Simulation summary

compound	symmetry	theory	remark	magnetic moment [μB per formula unit]
RbCuMnBr6	C2	r2SCAN+U+rVV10	-	0.00
Mg3N2 (magnesium nitride)	Ia-3, no. 206	r2SCAN	-	0.00
TbMn4Si2	Cmmm, no. 65	r2SCAN	4f moments left out	0.00
CrAl4	I4/m, no. 87	r2SCAN+SOC	other calculations of this phase find no net moment	0.64
V6CrPt	Amm2, no. 38	r2SCAN	-	0.2
orthorhombic calcium ferrate(IV)	-	r2SCAN	the magnetic order is undecided	3.9
Co5Ni	Cmmm, no. 65	r2SCAN+rVV10	-	9.98
MnAl2O5	C2/c, no. 15	r2SCAN	-	0.00
Cu3Au-type Pt3Mn	-	MS2	-	4.39
NaFeO6Br	P312, no. 149	r2SCAN	another spin order may be lower	2.00
NaCoZr2Cl11	C2/m	HSE06	another spin order may be lower	3.0
inverse perovskite lithium barium hydride	-	r2SCANh	-	0.00